DFT results

We ran r2SCAN meta-GGA on WO3 (P4/nmm) and found that its energy above hull is 10 meV/atom, its cohesive energy is 6.43 eV/atom, its density is 6.90 g/cm³ and its formation energy with spin-orbit coupling is -2.288 eV/atom. Experimentally, WO3 (P21/c) has a cohesive energy of 2439.8 kJ/mol (standard enthalpy of atomisation at 298 K), a density of 7.16 g/cm³ (crystalline, approximate) and a formation enthalpy of -200.84 kcal/mol (298 K).
When MnF5 (Pbcm) is calculated with r²SCAN+U+rVV10, the Curie temperature is 19 K, the mean field temperature is 26 K, the Curie Weiss temperature is 26 K, the magnon bandwidth is 15 meV, the spin wave stiffness is 19 meV Å² and the exchange stiffness is 0.21 pJ/m.
When the fcc Pt(110)/anti-ThCr2Si2-type La2BiO2(101) interface, lattice match 2 is calculated with r²SCAN+rVV10, the work of separation is 2.60 J/m², the shortest distance across is 2.19 Å and the contact potential is 2.19 eV.
When Hf2TiZn6 (P6/mmm) is calculated with r2SCAN meta-GGA, the volume is 16.0 Å³ per atom.
When holes in ordered Ga0.75Al0.25P (I-42m) is calculated with HSE06 with spin–orbit coupling, the Seebeck coefficient at 900 K (doping 1e+18 per cm³) is 691 μV/K, the Seebeck coefficient at 900 K (doping 1e+19 per cm³) is 493 μV/K, the Seebeck coefficient at 900 K (doping 1e+20 per cm³) is 298 μV/K and the Seebeck coefficient at 900 K (doping 1e+21 per cm³) is 124 μV/K.
When Ca5Zn2Bi5 (C2/m) is calculated with r²SCAN+rVV10, the colour CIELAB (L*) is 75, the colour CIELAB (a*) is 0.00, the colour CIELAB (b*) is -2 and the colour CIELAB (C*) is 2.
We ran r²SCAN with spin–orbit coupling on Ni5Pt6Ga (Cmmm) and found that its magnetic anisotropy constant is 1.18 MJ/m³, its magnetic anisotropy energy is 0.24 meV per magnetic atom, its magnetic anisotropy field is 6.7 T, its magnetic hardness parameter is 2.74, its bound on the energy product is 39 kJ/m³ and its spin magnetisation is 0.44 T.
When RhIn5 (Pmma) is calculated with r2SCAN meta-GGA, the absorption of a small sphere in water (400 to 700 nm) is 11 μm²/μm³ and the absorption of a small sphere in water (700 to 1350 nm) is 2.9 μm²/μm³.
We ran HSE06 with spin–orbit coupling on holes in SrGaGeH (P3m1) and found that its highest power factor over relaxation time (with a coefficient of at least 100 microvolt per K, 300 K) is 4.3 ×10¹⁰ W/(m K² s), its highest power factor over relaxation time (with a coefficient of at least 100 microvolt per K, 600 K) is 20 ×10¹⁰ W/(m K² s) and its highest power factor over relaxation time (with a coefficient of at least 100 microvolt per K, 900 K) is 44 ×10¹⁰ W/(m K² s).
When yttrium dioxycarbonate (Cmcm) is calculated with r²SCAN shifted to the HSE06 gap, the onset of direct absorption at 1 per μm is 6.57 eV, the theoretical onset above band gap is 0.54 eV, the onset of direct absorption at 10 per μm is 7.27 eV, the direct absorption at 589 nm is 0.00 per μm and the efficiency of an ideal solar cell 0.5 μm thick by direct absorption is 0.0 %.
When CsSn (P-43n) is calculated with r2SCAN meta-GGA, the energy above hull is 0.0 meV/atom, the cohesive energy is 2.39 eV/atom, the density is 4.22 g/cm³ and the formation energy with spin-orbit coupling is -0.420 eV/atom.
We ran r²SCAN with spin–orbit coupling on Cs2LiIr(CN)6 (Fm-3m) and found that its valence spin splitting is 0.00 meV, its valence spin splitting coefficient α is 0.00 eV Å, its conduction spin splitting is 0.00 meV and its conduction spin splitting coefficient α is 0.00 eV Å.
We ran r²SCAN+U on MnInF5 (Immm) and found that its formation energy is -2.79 eV per atom.
We ran r2SCAN meta-GGA on Ti8In2Sb (C2/m) and found that its elastic constant (C44) is 80.3 GPa, its elastic constant (C55) is 40.5 GPa, its elastic constant (C66) is 92.8 GPa, its elastic constant (C15) is -20.5 GPa, its elastic constant (C25) is 15.1 GPa and its elastic constant (C35) is 7.4 GPa.
We ran HSE06 hybrid DFT on C21H15N3O (P-1) and found that its theoretical band gap is 3.02 eV.
When Pd4InBi (C2/m) is calculated with r2SCAN meta-GGA, the quadrupole coupling size (Bi) is 291 MHz and the highest NQR line (Bi) is 48.3 MHz.
When TiV2Pt (P42/mmc) is calculated with r2SCAN meta-GGA, the plasma frequency is 3.04 eV, the rms Fermi velocity is 2.67 ×10⁵ m/s, the resistivity times mean free path is 15.2 ×10⁻¹⁶ Ω m², the lowest plasma frequency is 2.60 eV, the highest plasma frequency is 3.77 eV and the resistivity times mean free path along best axis is 9.95 ×10⁻¹⁶ Ω m².
We ran SCAN+rVV10 on Sc2Cr2CSi2 (C2/m) (at 16 GPa) and found that its density of states within about 0.2 eV of the Fermi level is 0.308 states/eV per atom.
We ran r2SCAN meta-GGA on K2MgU3O11 (R-3c) and found that its energy above hull is 0.0 meV/atom, its cohesive energy is 6.14 eV/atom, its density is 6.74 g/cm³ and its formation energy with spin-orbit coupling is -3.174 eV/atom.
We ran r2SCAN meta-GGA on Y4Ni3Ag (Pmm2) and found that its reflectance (450 nm) is 53 %, its reflectance (550 nm) is 57 %, its reflectance (633 nm) is 55 % and its reflectance (650 nm) is 55 %.
We ran MACE-MPA-0 (machine-learned potential) on MgSnPAs (R3m) and found that its lowest optical phonon at the zone centre (negative if imaginary) is 74.27 cm⁻¹.
When Ca9B2C4Cl8 (Cmcm) is calculated with HSE06 hybrid DFT, the theoretical least direct gap is 2.20 eV and the theoretical band gap with spin-orbit coupling is 2.15 eV.
When Sc6Cu2Al (Immm) is calculated with r2SCAN meta-GGA, the states at the Fermi level per eV per atom of its element (Sc 3d) is 0.90, the states at the Fermi level per eV per atom of its element (Cu 3d) is 0.13 and the states at the Fermi level per eV per atom of its element (Al 3p) is 0.33.
We ran r2SCAN meta-GGA on interstitial Cr diffusion in boron nitride (P6_3/mmc) (hexagonal, charge state +1, unpaired electrons: 5) and found that its migration barrier (within the (0 0 1) plane) is 0.12 eV.
When MnCo3 (Pmmn) is calculated with G0W0 from PBEsol, the lifetime of electrons at 2 eV by G0W0 from PBEsol is 2.9 fs, the inelastic mean free path of electrons at 2 eV by G0W0 from PBEsol is 0.7 nm, the inelastic mean free path of electrons at 5 eV by G0W0 from PBEsol is 1.0 nm, the lifetime of holes at 2 eV by G0W0 from PBEsol is 2.0 fs, the inelastic mean free path of holes at 2 eV by G0W0 from PBEsol is 0.3 nm and the ratio of majority to minority electrons' paths at 2 eV by G0W0 from PBEsol is 27.2.
When a neutral Se-on-Te antisite in Pb2SnSe2Te (P3m1) (24-atom cell, from the pure elements) is calculated with DFT (PBEsol), the formation energy is -0.26 eV.
We ran r2SCAN meta-GGA on Ca2AgGe2 (C2/m) and found that its permittivity at 633 nm (ε1) is 9.4 and its permittivity at 633 nm (ε2) is 12.
When CsRbBr2F2 (I4mm) (3 GPa) is calculated with DFT (PBEsol), the lowest optical phonon at the zone centre (negative if imaginary) is 33.30 cm⁻¹, the mean electronic relative permittivity is 3.139, the long-wavelength refractive index (mean over directions) is 1.772 and the birefringence (extraordinary less ordinary index) is 0.440.
We ran r²SCAN with HSE06 band edges on Li on Mg's site in Mg4ZrN4 (P-1) (site 2i at 0.24 1.0 0.08, in the growth that favours it most) (remark: further charges may be stable) and found that its formation energy with Fermi level in mid gap is 1.06 eV.
We ran r²SCANh on NaAg15Ga16Te8S24 (P1) and found that its formation energy is -0.60 eV per atom.
When a neutral missing Ca atom in CaMg3SiN4 (I4_1/a) (in the calcium-rich limit) is calculated with r2SCAN meta-GGA, the formation energy is 5.78 eV.
We ran r²SCAN+U on TiTaO4 (I41md) (at 600 K) and found that its lattice thermal conductivity (a) is 4.9 W/(m K), its lattice thermal conductivity (b) is 4.9 W/(m K) and its lattice thermal conductivity (c) is 4.4 W/(m K).